Computed values

Compound	Space group	System	Functional	Electronic specific-heat coefficient γ [mJ/(mol K²)]
CoNiCuIn	Pmmm	-	PBEsol+DMFT	49.20
Cu$_3$AlS$_4$	I$\bar{4}$2m	under uniaxial strain of +2.25% in the [001] direction, other dimensions fixed	PBEsol+DMFT	15.208
MgNiSb	F$\bar{4}$3m	using the InNiSb cell parameters	PBEsol+DMFT	4.983
NbWMo$_2$	Immm	-	PBEsol+DMFT	4.436
(10$\bar{1}$0)-oriented Pt$_5$Ni surface	P$\bar{6}$2m	t$_{film}$ = 12.2 Å	PBEsol+DMFT	34.518
YZrCo$_2$	P4/mmm	-	PBEsol+DMFT	14.800
ordered Hf$_{0.5}$Ti$_{0.5}$Nb$_{0.5}$Ta$_{0.5}$C$_2$	P$\bar{1}$	(100) in-plane biaxial strain of -2.4%	PBEsol+DMFT	2.892
CuAl2-type FeGe$_2$	-	+4.5% shear, axes [110] and [001]	PBEsol+DMFT	26.508
TiCuSiP	P4/nmm	-	PBEsol+DMFT	2.664
TaNb$_2$Au$_6$	R$\bar{3}$m	-	PBEsol+DMFT	6.822
W2MoVTe8	P3m1	-	PBEsol+DMFT	20.72
Ti$_2$V$_4$CN$_5$	P3m1	-	PBEsol+DMFT	23.32
Mo3VS2Se6	P3m1	on the lattice of Hf3VS2Se6	PBEsol+DMFT	67.12
AgNiO$_2$	C2/c	-	PBEsol+DMFT	26.676
Ti$_3$Te$_4$	R$\bar{3}$m	using the Sn$_3$Te$_4$ cell parameters	PBEsol+DMFT	52.409
L12 TiCo$_3$	Pm$\bar{3}$m	(111) in-plane biaxial strain of -3.6%	PBEsol+DMFT	22.752